Computed values

We ran PBEsol on L11 NiCu and found that its unit-cell volume (hexagonal axes, Z = 3) is 64.62 Å³. When MgCdHgS3 (C2221) is calculated with PET-OMat-S (machine-learned potential), the unit-cell volume (Z = 4) is 607.9 Å³ and the volume per atom is 25.33 Å³.